Calculations on TaCo2Al (Fm-3m, No. 225) (-2.25% (001) biaxial strain, out-of-plane dimension fixed) with DFT (PBEsol) yield a softest optical mode frequency at q = 0 (negative if unstable) of 213.7 cm⁻¹.
With r2SCAN meta-GGA, we obtain for Al5C3N (P63mc, No. 186) (-0.5% uniaxial strain parallel to [11-20]) a softest optical mode frequency at q = 0 (negative if unstable) of 84.50 cm⁻¹, an average electronic part of the relative permittivity of 6.467 and an isotropically averaged refractive index n(λ → ∞) of 2.543.
Calculations on BaCu2TiS4 (I222, No. 23) with N12 yield a softest optical mode frequency at q = 0 (negative if unstable) of -37.30 cm⁻¹.
Calculations on In3GaAs2Sb2 (Amm2, No. 38) with N12 yield a softest optical mode frequency at q = 0 (negative if unstable) of 24.48 cm⁻¹.
With r2SCAN meta-GGA, we obtain for CsKNa2Te2 (P-3m1, No. 164) a softest optical mode frequency at q = 0 (negative if unstable) of 42.99 cm⁻¹, an average electronic part of the relative permittivity of 3.904 and an isotropically averaged refractive index n(λ → ∞) of 1.976.
Calculations on Li2HgCl4 (I-42m, No. 121) (at 0.5 gigapascals) with DFT (PBEsol) yield a softest optical mode frequency at q = 0 (negative if unstable) of 55.09 cm⁻¹, an average electronic part of the relative permittivity of 3.185, an isotropically averaged refractive index n(λ → ∞) of 1.785 and an optical birefringence (extraordinary minus ordinary) of 0.018.
Calculations on CsSiS3 (P-1, No. 2) (+1.5% uniaxial strain parallel to [100]) with r2SCAN meta-GGA yield a softest optical mode frequency at q = 0 (negative if unstable) of 51.80 cm⁻¹, an average electronic part of the relative permittivity of 4.247 and an isotropically averaged refractive index n(λ → ∞) of 2.061.
Calculations on copper bismuthate (Bi2CuO4) (P4/ncc, No. 130) with DFT (PBEsol) (remark: not the ground state) yield a softest optical mode frequency at q = 0 (negative if unstable) of 43.92 cm⁻¹.
With r2SCAN meta-GGA, we obtain for Hf2AlN3 (Immm, No. 71) a softest optical mode frequency at q = 0 (negative if unstable) of 140.3 cm⁻¹.
Calculations on BaYB2O6 (R-3, No. 148) (with the lattice vectors of BaScB2O6) with r2SCAN meta-GGA yield a softest optical mode frequency at q = 0 (negative if unstable) of -71.69 cm⁻¹.
With DFT (PBEsol), we obtain for K5H4Cl (Immm, No. 71) a softest optical mode frequency at q = 0 (negative if unstable) of 44.02 cm⁻¹, an average electronic part of the relative permittivity of 2.717 and an isotropically averaged refractive index n(λ → ∞) of 1.648.
Calculations on Ti3Ni13 (P-6m2, No. 187) with EAM (force field) yield a softest optical mode frequency at q = 0 (negative if unstable) of 84.54 cm⁻¹.